Calculated properties

According to DFT (PBEsol), Sc3CoAg2 [P4/mmm, #123] has a formation energy of -0.32 eV per atom.
At the DFT (r2SCAN) level, InAl2 [C2/m, #12] shows a formation energy of 0.15 eV per atom.
At the SevenNet-0 (machine-learned potential) level, Ag3LaGa2O6 [C2/m, #12] shows a formation energy of -1.50 eV per atom.
According to DFT (r2SCAN), Y3AlSe6 [Cmc21] has a formation energy of -1.89 eV per atom.